{"formula": "Cd4PdSr", "sg": "No. 216", "xc": "LAK", "cell volume V [Å³]": 589.1, "number of formula units Z": 4}
{"formula": "Ag3Li", "sg": "No. 221", "xc": "r2SCAN", "cell volume [Å³]": 66.11, "number of atoms in the cell": 4}
{"formula": "BiCuNa2", "sg": "No. 63", "xc": "PBEsol", "conventional cell volume [Å³]": 401.6, "number of formula units Z": 4}
{"formula": "HgZnSSe", "sg": "P63mc", "xc": "r2SCAN", "cell volume V [Å³]": 194.9, "number of formula units Z": 2}
{"formula": "ZnHg2BeTe4", "sg": "No. 160", "xc": "MACE-MPA-0 (machine-learned potential)", "cell volume V (hexagonal axes) [Å³]": 752.1, "number of formula units Z": 3, "volume per atom [Å³]": 31.34}
{"formula": "GaAgTl2F6", "sg": "No. 87", "xc": "r2SCAN", "volume of the conventional unit cell (20 atoms) [Å³]": 317.8, "volume per atom [Å³]": 15.89}
{"formula": "KTlO2", "sg": "R-3m", "xc": "HSE06", "volume of the conventional unit cell (hexagonal axes) [Å³]": 187.4, "number of formula units Z": 3}
{"formula": "Mo3RbS3", "sg": "No. 176", "xc": "PBEsol", "cell volume (14 atoms) [Å³]": 306.5}